DFT results

Cu2S2SnTe (space group No. 44), pressurized to 12 GPa
functional: r²SCAN+D3(BJ)-ATM+SOC
mean atomic volume: 20 Å^3/atom